Simulation summary

According to PBEsol, KAlF4 in P4/mbm has a conventional cell volume of 157.4 Å³ and a number of atoms in the cell of 12. According to PBEsol, L12 MnNi3 in Pm-3m has a conventional cell volume of 43.06 Å³, a number of formula units Z of 1 and a volume per atom of 10.76 Å³.